Simulation summary

Crystal & Symmetry & Case & Method & Result \\
\hline
C10H14B2CdCl4N2O4 & P-1 & holes & HSE06 + SOC & Seebeck coefficient (1e+18 cm⁻³ doping, 600 K) 750 uV/K; Seebeck coefficient (1e+19 cm⁻³ doping, 600 K) 551 uV/K; Seebeck coefficient (1e+20 cm⁻³ doping, 600 K) 352 uV/K; Seebeck coefficient (1e+21 cm⁻³ doping, 600 K) 148 uV/K \\
monoclinic Ge1 Na1 O5 Pa1 & C2/c, #15 & - & r2SCAN meta-GGA & Pa 6d orbital occupancy per atom 1.6; mean energy of the filled protactinium 6d states measured from the valence band edge -2.87 eV; Pa 5f orbital occupancy per atom 1.5; mean energy of the filled protactinium 5f states measured from the valence band edge -1.64 eV; Ge 4s orbital occupancy per atom 0.6; mean energy of the filled germanium 4s states measured from the valence band edge -6.83 eV \\
triclinic C14H24Cu2O22 & P-1, #2 & - & r²SCAN+rVV10 & electron DOS mass mde 13 m_e; CB effective density of states at 300 K 1.1e+21 cm^-3; ΔE to next CB (same spin) 0.00 eV; energy distance to the bottom of the conduction band of opposite spin 2.60 eV; hole effective mass 15 m_e; density of states effective mass of holes 7.7 m_e \\
Mo0.5W0.5Te2/PtSe2 vdW heterojunction & - & - & r²SCAN+rVV10 & interlayer binding energy per unit area 16.2 meV/Å^2; vertical distance between the layers 3.65 Å; potential step due to the interface dipole -0.197 eV \\
rhombohedral Pd2 Te3 & R-3m, #166 & - & r²SCAN+rVV10 & optical absorption per unit volume of a small spherical particle in water between 400 and 700 nm 16 μm²/μm³; optical absorption per unit volume of a small spherical particle in water between 700 and 1350 nm 2.3 μm²/μm³ \\
tetragonal Pd2 Ti1 (001) surface & I4/mmm, #139 & 8.6 Å slab & HISS & E_vac − EF 4.7 eV \\
triclinic H2 O4 P1 Tl1 & P-1, #2 & - & r²SCAN + SOC & r2SCAN gap with SOC 4.32 eV \\
ZrPd9Sn2 & P4/mmm & - & r2SCAN meta-GGA & plasma frequency ωp 2.93 eV; rms electron group velocity at EF 5.09 ×10⁵ m/s; figure of merit ρ0λ 30.2 ×10⁻¹⁶ Ω m²; smallest intraband plasma frequency 2.67 eV; maximum Drude plasma frequency 3.05 eV; product of resistivity and electron mean free path along the most favourable axis 28.2 ×10⁻¹⁶ Ω m² \\